Simulation summary

NaCrTcO4 (space group P1) | r²SCAN+U | volume of the unit cell (Z = 2): 170.9 Å³
KPF6 (space group Fm-3m) | DFT-PBEsol | cell volume (Z = 4): 611.8 Å³
Sr3Zr2O7 (space group Cmc21) | DFT (r2SCAN) | volume of the unit cell: 710.4 Å³ | number of formula units Z: 4 | volume per atom: 14.80 Å³
RbAuO2 (space group Cmcm) | DFT (r2SCAN) | cell volume V (16 atoms): 346.4 Å³
Sr2SnTeSe5 (space group Cmc21) | r²SCAN+rVV10 | unit cell volume: 1045 Å³ | number of formula units Z: 4 | volume per atom: 29.03 Å³
spinel Hf3N4 | WC | unit-cell volume (Z = 8): 731.2 Å³
AgAlS2 (space group P3m1) | WC | cell volume (Z = 1): 71.84 Å³
LiTaO3 (space group P4/mbm) | CHGNet 0.3.0 (machine-learned potential) | cell volume V: 116.9 Å³ | number of formula units Z: 2
V3W5 (space group Im-3m) | DFT (r2SCAN) | cell volume V: 238.1 Å³ | number of atoms in the cell: 16
RhPtSn2 (space group Pmc21) | DFT (r2SCAN) | cell volume (8 atoms): 153.6 Å³
Ca2Ir2O7 (space group Imma) | DFT (r2SCAN) | unit-cell volume: 531.5 Å³ | number of atoms in the cell: 44
Cs3LuHf2Ge3TeO16 (space group Cm) | r²SCANh | unit-cell volume (52 atoms): 1104 Å³
TlSbP2S6 (space group P21) | DFT (r2SCAN) | volume of the unit cell: 507.7 Å³ | number of formula units Z: 2
CaHgSe2 (space group R-3m) | DFT (r2SCAN) | conventional cell volume (hexagonal axes): 301.3 Å³ | number of formula units Z: 3
MgLa2O4 (space group I4/mmm) | DFT-PBEsol | unit cell volume (14 atoms): 186.8 Å³
HfSnTiN3 (space group P3m1) | DFT (r2SCAN) | unit-cell volume: 80.71 Å³ | number of atoms in the cell: 6 | volume per atom: 13.45 Å³